formula	symmetry	case	theory	mean isomer shift against Ru metal [mm/s]
V₄Ru₃Ir intermetallic	Pmmm	Ru-99 Mossbauer data	r2SCAN	0.04
Hf2NbRu3	P4/mmm	99Ru Mössbauer spectrum	r2SCAN	-0.06
LaSc₅Ru₄ intermetallic	P4/mmm	Ru-99 Mossbauer data	r2SCAN	-0.10
Sc₅Ru₄Pt intermetallic	P4/mmm	Ru-99 Mossbauer data	r2SCAN	-0.12
Y₃Ru₄Ga₄ intermetallic	Immm	Ru-99 Mossbauer data	r2SCAN	-0.26